First-principles data

N12 predicts that AlCo2Ni [P4/mmm] (remark: other calculations of this phase find no net moment) has a total spin moment of 2.61 μB/formula unit.

GGA-PBEsol predicts that NiIr2 [P-3m1] has a total spin moment of 0.10 μB/formula unit.

r2SCAN+rVV10 gives trigonal HfZrI6 [P31m, no. 157] a total spin moment of 0.00 μB/formula unit.

r²SCAN gives trigonal HfTaMoRe3 [P-3m1, no. 164] a total spin moment of 0.00 μB/formula unit.

r2SCAN+U gives cubic Ba2NiIrO6 [Fm-3m, no. 225] a total spin moment of 5.0 μB/formula unit.

r²SCAN predicts that AlNbO4 [P-421m] has a total spin moment of 0.00 μB/formula unit.

HSE predicts that tetragonal BaCuF4 [P4/mbm, no. 127] (remark: another spin order may be lower) has a total spin moment of 1.00 μB/formula unit.

WC predicts that cementite (iron carbide) has a total spin moment of 6.11 μB/formula unit.

r²SCAN predicts that tetragonal Mn3CP [I4/mcm, no. 140] has a total spin moment of 1.47 μB/formula unit.

r2SCAN+rVV10 gives orthorhombic copper barium tin sulfide [Ama2, no. 40] a total spin moment of 0.00 μB/formula unit.

r2SCAN+rVV10 gives trigonal Tl2TeO6 [P321, no. 150] a total spin moment of 0.00 μB/formula unit.

r²SCAN gives hexagonal Sr2AlAsO6 [P63mc, no. 186] a total spin moment of 0.00 μB/formula unit.

r2SCAN+rVV10 gives FeCrTe4 [P2/m] a total spin moment of 0.00 μB/formula unit.

GGA-PBE gives trigonal NiAs2O6 [P-31m, no. 162] (remark: other calculations of this phase find no net moment) a total spin moment of 2.00 μB/formula unit.

r2SCAN+rVV10 gives tetragonal Li8PbCd4Sn3Te16 [P-4m2, no. 115] a total spin moment of 0.00 μB/formula unit.

rMS-RPBEl predicts that ZrFe4Si2 [P42/mnm] (remark: other calculations of this phase find no net moment) has a total spin moment of 3.92 μB/formula unit.

GGA-PBE gives sphalerite zinc telluride a total spin moment of 0.00 μB/formula unit.

r²SCAN predicts that tetragonal Th2FeC2 [I4/mmm, no. 139] has a total spin moment of 0.00 μB/formula unit.

r²SCAN predicts that cubic LiPdSb [F-43m, no. 216] has a total spin moment of 0.00 μB/formula unit.

r²SCAN gives trigonal Sc6AlB8O3 [P-3m1, no. 164] a total spin moment of 0.00 μB/formula unit.

r²SCAN gives Cu2NiS3 [Imm2] a total spin moment of 0.00 μB/formula unit.

r2SCAN+U gives triclinic CuMn2(PO4)2 [P-1, no. 2] a total spin moment of 9.00 μB/formula unit.

optB86b-vdW predicts that tetragonal VAl8 [I4/mmm, no. 139] (remark: other calculations of this phase find no net moment) has a total spin moment of 0.85 μB/formula unit.

r2SCAN+U gives Na2BaFeO5 [P4/nmm] a total spin moment of 0.00 μB/formula unit.

r²SCAN predicts that hexagonal Sc3Hf2Pt3 [P63/mcm, no. 193] has a total spin moment of 0.00 μB/formula unit.

r2SCAN+U gives Li2MgCr2O5 [C2] a total spin moment of 0.00 μB/formula unit.

GGA-PBE gives Cu3ZnTe4 [P-3m1] a total spin moment of 0.00 μB/formula unit.

M06-2X gives tetragonal La2Mn2O3Se2 [I4/mmm, no. 139] a total spin moment of 0.00 μB/formula unit.

r2SCAN+rVV10 predicts that orthorhombic CoNb4SiTe4 [Ibam, no. 72] has a total spin moment of 0.00 μB/formula unit.

r²SCAN predicts that BaCuS3 [P21] has a total spin moment of 0.00 μB/formula unit.

r2SCAN+U predicts that cubic Cs4Ag3NpBr12 [Im-3m, no. 229] has a total spin moment of 2.97 μB/formula unit.

r²SCAN predicts that Ba4AgTi3O12 [Im-3m] has a total spin moment of 0.00 μB/formula unit.